Simulation summary

crystal & symmetry & system & theory & result \\
\hline
yttrium trihydroxide (Y(OH)₃) & P2₁, No. 4 & - & r²SCAN+rVV10, harmonic & min ω_opt(Γ) (r2SCAN, < 0 if imaginary) 123 cm-1; r2SCAN wavenumber of the highest optical mode at Γ excluding the non-analytical term 3771 cm-1; lowest r2SCAN vibrational frequency among modes that double the unit cell (negative for an imaginary mode) 53 cm-1; maximum phonon frequency (r2SCAN) 3785 cm-1; average phonon frequency ⟨ω⟩ calculated with r2SCAN 904 cm-1; r2SCAN ratio of the top to the bottom of the first phonon gap (1 if gapless) 1.03 \\
TaWTiRu & F4̄3m, No. 216 & - & LDA & electronic DOS in a window of about ±0.2 eV centered on the Fermi energy 0.548 states/eV per atom; Fermi-surface average of vF 4.727 10⁵ m/s \\
AgCuRu & P3m1 & on the lattice of AgCuAl & PBEsol & electronic DOS in a window of about ±0.2 eV centered on the Fermi energy 1.050 states/eV per atom; Fermi-surface average of vF 3.659 10⁵ m/s; ħω_p (directional average) 5.831 eV; intraband plasma frequency ωp (E ∥ ab) 6.203 eV; Drude plasma frequency for light polarized along c 5.005 eV; mean ρ0 × λ over crystal directions 6.898 10⁻¹⁶ Ω m² \\
zinc hexafluorostannate (ZnSnF₆) & R3̄, No. 148 & - & r²SCAN+U & ρ 4.66 g/cc \\